Computed values

1. Ca7In2Ga [C2/c]: r²SCAN convex hull distance ΔE_hull 68 meV atom⁻¹, cohesion energy 2.58 eV per atom, DOS(E_F) 0.45 per eV per atom, bare Sommerfeld coefficient 10.7 mJ/(mol K²), mass per unit volume 2.90 g/cm³
2. La2Sc2As2O [I4/mmm]: r²SCAN convex hull distance ΔE_hull 31 meV atom⁻¹, cohesion energy 5.44 eV per atom, DOS(E_F) 0.69 per eV per atom, bare Sommerfeld coefficient 11.48 mJ/(mol K²), mass per unit volume 5.97 g/cm³
3. Sc4MgCu5 [P4/mmm]: r²SCAN convex hull distance ΔE_hull 20 meV atom⁻¹, cohesion energy 3.96 eV per atom, DOS(E_F) 0.62 per eV per atom, bare Sommerfeld coefficient 14.5 mJ/(mol K²), mass per unit volume 5.20 g/cm³
4. NbFeRhIr [I-4m2]: r²SCAN convex hull distance ΔE_hull 32 meV atom⁻¹, cohesion energy 6.34 eV per atom, DOS(E_F) 0.46 per eV per atom, bare Sommerfeld coefficient 4.28 mJ/(mol K²), mass per unit volume 12.71 g/cm³, formation enthalpy with spin-orbit coupling -0.423 eV per atom
5. Ti4Ir3Cu [Fmmm]: r²SCAN convex hull distance ΔE_hull 20 meV atom⁻¹, cohesion energy 6.25 eV per atom, DOS(E_F) 0.70 per eV per atom, bare Sommerfeld coefficient 13.12 mJ/(mol K²), mass per unit volume 11.75 g/cm³, formation enthalpy with spin-orbit coupling -0.749 eV per atom
6. Ba3La4Te8 [C2/m]: r2SCAN+rVV10 convex hull distance ΔE_hull 79 meV atom⁻¹, cohesion energy 4.80 eV per atom, DOS(E_F) 0.36 per eV per atom, bare Sommerfeld coefficient 12.8 mJ/(mol K²), mass per unit volume 5.54 g/cm³, formation enthalpy with spin-orbit coupling -1.884 eV per atom
7. Zr2NiPt [Amm2]: r²SCAN convex hull distance ΔE_hull 14 meV atom⁻¹, cohesion energy 6.25 eV per atom, DOS(E_F) 0.46 per eV per atom, bare Sommerfeld coefficient 4.36 mJ/(mol K²), mass per unit volume 10.07 g/cm³, formation enthalpy with spin-orbit coupling -0.818 eV per atom
8. Au8Ga2Si [C2/m]: r²SCAN convex hull distance ΔE_hull 61 meV atom⁻¹, cohesion energy 3.46 eV per atom, DOS(E_F) 0.27 per eV per atom, bare Sommerfeld coefficient 7.0 mJ/(mol K²), mass per unit volume 14.61 g/cm³, formation enthalpy with spin-orbit coupling -0.036 eV per atom
9. Ca3CuAl3Si2 [P-62m]: r²SCAN convex hull distance ΔE_hull 15 meV atom⁻¹, cohesion energy 3.81 eV per atom, DOS(E_F) 0.22 per eV per atom, bare Sommerfeld coefficient 4.59 mJ/(mol K²), mass per unit volume 2.98 g/cm³
10. CaAg4Au [F-43m]: r²SCAN convex hull distance ΔE_hull 73 meV atom⁻¹, cohesion energy 3.05 eV per atom, DOS(E_F) 0.36 per eV per atom, bare Sommerfeld coefficient 5.10 mJ/(mol K²), mass per unit volume 9.41 g/cm³, formation enthalpy with spin-orbit coupling -0.212 eV per atom
11. Cu2Zn [I4_1/amd]: r²SCAN convex hull distance ΔE_hull 3 meV atom⁻¹, cohesion energy 3.17 eV per atom, DOS(E_F) 0.28 per eV per atom, bare Sommerfeld coefficient 1.98 mJ/(mol K²), mass per unit volume 8.81 g/cm³
12. Ti3WNi2 [P4/mmm]: r²SCAN convex hull distance ΔE_hull 67 meV atom⁻¹, cohesion energy 5.44 eV per atom, DOS(E_F) 1.06 per eV per atom, bare Sommerfeld coefficient 14.94 mJ/(mol K²), mass per unit volume 8.63 g/cm³, formation enthalpy with spin-orbit coupling -0.217 eV per atom
13. NiIr [Pmma]: r²SCAN convex hull distance ΔE_hull 90 meV atom⁻¹, cohesion energy 5.82 eV per atom, DOS(E_F) 1.20 per eV per atom, bare Sommerfeld coefficient 5.66 mJ/(mol K²), mass per unit volume 16.73 g/cm³, formation enthalpy with spin-orbit coupling 0.051 eV per atom
14. Y2Mg3Cu2 [C2/m]: r²SCAN convex hull distance ΔE_hull 21 meV atom⁻¹, cohesion energy 3.19 eV per atom, DOS(E_F) 0.65 per eV per atom, bare Sommerfeld coefficient 10.71 mJ/(mol K²), mass per unit volume 4.10 g/cm³
15. ZrVIr [Imma]: r²SCAN convex hull distance ΔE_hull 0.0 meV atom⁻¹, cohesion energy 6.58 eV per atom, DOS(E_F) 0.63 per eV per atom, bare Sommerfeld coefficient 4.47 mJ/(mol K²), mass per unit volume 11.28 g/cm³, formation enthalpy with spin-orbit coupling -0.757 eV per atom
16. Sr2Pd3AgGe4 [P-4m2]: r²SCAN convex hull distance ΔE_hull 43 meV atom⁻¹, cohesion energy 4.02 eV per atom, DOS(E_F) 0.46 per eV per atom, bare Sommerfeld coefficient 10.8 mJ/(mol K²), mass per unit volume 7.35 g/cm³